Al2Se2Te (R3m, rhombohedral) by LDA → unit cell volume (hexagonal axes, 15 atoms) 337.3 Å³